Formula; Space group; Method; Remark; Result
MgSi2O5; #2; r2SCAN; -; cell volume V (32 atoms) 438.1 Å³
TaNbV3Mn; #160; PET-MAD-S 1.6 (machine-learned potential); -; cell volume V (hexagonal axes, Z = 3) 262.1 Å³
SnO; Pmn21; rev-vdW-DF2; -; cell volume V (4 atoms) 76.13 Å³
TaCoNi2; #38; r2SCAN; -; "cell volume V 189.9 Å³; number of atoms in the cell 16"
C14H12N2O4; #2; rVV10; -; cell volume V (32 atoms) 295.8 Å³
BaAuBi; P63/mmc; r2SCAN; -; "cell volume V (Z = 2) 198.5 Å³; volume per atom 33.08 Å³"
Ge3C5; #1; PBEsol; -; "cell volume V 92.37 Å³; number of atoms in the cell 8"
ordered Mg0.75Zn0.25O; #221; r2SCAN; -; "cell volume V 75.06 Å³; number of atoms in the cell 8; volume per atom 9.383 Å³"
2H-indium monoarsenide; -; PET-MAD-S 1.6 (machine-learned potential); -; "cell volume V 113.7 Å³; number of formula units Z 2; volume per atom 28.41 Å³"
hexagonal CsVCl3; P63/mmc; PBEsol; not the ground state; "cell volume V (Z = 2) 257.6 Å³; volume per atom 25.76 Å³"
NaGaOSe; #176; r2SCAN; -; cell volume V (24 atoms) 635.3 Å³
CuNi2AuN; P4/mmm; HSE06; -; "cell volume V 56.09 Å³; number of formula units Z 1; volume per atom 11.22 Å³"
Sc4Mg5Ni2; #10; r2SCAN; -; cell volume V (11 atoms) 233.2 Å³
NbCoPb; #216; SevenNet-0 (machine-learned potential); -; cell volume V (Z = 4) 221.5 Å³
MgCoSb6; #12; r2SCAN+rVV10; -; cell volume V (32 atoms) 850.6 Å³
Hf2Ti4C3P3; #15; r2SCAN; -; "cell volume V 648.0 Å³; number of formula units Z 4; volume per atom 13.50 Å³"